When the (11-20) surface plane of trigonal KLi2LuSb2 (P-3m1) (6.9 Å thin film) is calculated with HSE06, the surface energy is 0.51 J/m2.